1. PbCd4Te2Se3 (Cm): DFT (LDA) unit-cell volume (Z = 2) 614.9 Å³